Simulation summary

With HSE06, we obtain for anatase (TiO2) a unit cell volume of 135.6 Å³ and a number of formula units Z of 4. Calculations on Sr4Ga2PN in #38 with PBE yield a unit cell volume of 463.0 Å³ and a number of formula units Z of 2. With PBE, we obtain for Fe4BeP in I422 a unit cell volume (Z = 2) of 126.1 Å³. With MACE-MPA-0 (machine-learned potential), we obtain for Na2AuCoO4 in #38 (remark: not the ground state) a unit cell volume (Z = 2) of 237.3 Å³ and a volume per atom of 14.83 Å³. Calculations on Ti2TaAl in #123 with HSE06 yield a unit cell volume (Z = 1) of 67.40 Å³ and a volume per atom of 16.85 Å³. With SevenNet-l3i5 (machine-learned potential), we obtain for Mn2Hg2STe3 in #160 (remark: not the ground state) a unit cell volume (hexagonal axes) of 755.3 Å³ and a number of formula units Z of 3. With r2SCAN, we obtain for Rh2CuGa in Fm-3m a unit cell volume of 209.8 Å³ and a number of atoms in the cell of 16. With r2SCAN, we obtain for MgZrZn in #129 a unit cell volume (Z = 2) of 117.0 Å³ and a volume per atom of 19.51 Å³. Calculations on MgRh4ZnAl2 in #123 with r2SCAN yield a unit cell volume of 107.8 Å³, a number of formula units Z of 1 and a volume per atom of 13.48 Å³. Calculations on CsGdZnTe3 in #63 with PBE yield a unit cell volume of 920.2 Å³ and a number of atoms in the cell of 24. With SevenNet-0 (machine-learned potential), we obtain for Ca2Y4AlGaO2 in #139 a unit cell volume of 423.0 Å³ and a number of atoms in the cell of 20. With PBEsol, we obtain for Mg2CuScS4 in #25 a unit cell volume of 172.1 Å³ and a number of formula units Z of 1. Calculations on Ti2RuAl in #123 with PBEsol yield a unit cell volume of 59.57 Å³ and a number of atoms in the cell of 4. With r²SCAN+rVV10, we obtain for Rb2Mo3As3 in P-6m2 a unit cell volume (16 atoms) of 415.4 Å³. With r²SCAN+rVV10, we obtain for CsCu4Sb2 in P63/mmc a unit cell volume of 307.0 Å³ and a number of formula units Z of 2. With r2SCAN, we obtain for Sr12(O2)13 in #2 a unit cell volume of 562.8 Å³ and a number of atoms in the cell of 38. With r2SCAN, we obtain for ErMn6Ge6 in #191 a unit cell volume of 187.8 Å³ and a number of formula units Z of 1. With r2SCAN, we obtain for ZrTi2Ni3Si3 in P3m1 a unit cell volume (Z = 1) of 133.8 Å³. Calculations on Pb3SeSTe in #15 with PBEsol yield a unit cell volume (24 atoms) of 698.8 Å³. Calculations on ecandrewsite (ZnTiO3) with PBEsol+U yield a unit cell volume (hexagonal axes) of 306.2 Å³ and a number of atoms in the cell of 30. With r2SCAN, we obtain for MgHgZn2S4 in #115 a unit cell volume of 174.6 Å³, a number of formula units Z of 1 and a volume per atom of 21.83 Å³. With SevenNet-l3i5 (machine-learned potential), we obtain for HfCoZn in #63 a unit cell volume (12 atoms) of 181.5 Å³. Calculations on Mn2Ir2Co2GaSi in #115 with MACE-MPA-0 (machine-learned potential) yield a unit cell volume of 102.7 Å³ and a number of atoms in the cell of 8. With r2SCAN, we obtain for ZrSnO4 in P-421m a unit cell volume (12 atoms) of 150.6 Å³.